According to r2SCAN+U, the nickel gold gallium oxide NiAu₂GaO₆ [C2/c] (for T = 300 K) has a median MFP of heat-carrying phonons of 76 nm, a median group speed of heat-conducting phonon modes of 2.9 km/s and a median relaxation time τ of the heat carriers of 22 ps.